First-principles data

Compound	Space group	Case	Functional	Result
tetragonal spinel Cr₂CuO₄	-	start: r²SCAN+U	G0W0 from r2SCAN+U	band gap by G0W0 from r2SCAN+U 1.51 eV; least direct gap within one spin by G0W0 from r2SCAN+U 1.57 eV; splitting of the conduction edge between the spins by G0W0 from r2SCAN+U 1.68 eV; splitting of the valence edge between the spins by G0W0 from r2SCAN+U 1.42 eV
SnCr₂MgSe₆	#146	-	DFT (r2SCAN)	elastic constant (C15) -1.0 GPa
Al₂Bi₂BaO₇	#155	-1.5% (0001) biaxial strain	AM05	energy relative to the unstrained cell 3.117 meV/atom; mean in-plane stress, positive in tension -1.879 GPa
NbTi₄C₄	#12	-	DFT (r2SCAN)	volume 11.6 Å³/atom